{"formula": "Al₁₀PdBa₃O₂₀", "sg": "C2/m", "xc": "r²SCAN", "energy above hull [meV/atom]": 0.0, "cohesive energy [eV/atom]": 6.12, "density [g/cm³]": 4.35}